First-principles data

At the PBEsol+D3 level, orthorhombic Mg₂Ca₂AsSe₂Cl [Imm2] shows a unit cell volume of 363.6 Å³ and a number of formula units Z of 2.